| Compound | Space group | System | Theory | Lowest zone-center optical phonon frequency (negative if imaginary) [1/cm] |
|---|---|---|---|---|
| Au₃AgZn₄ | R-3m | external pressure of 10 GPa | r²SCAN | 54.10 |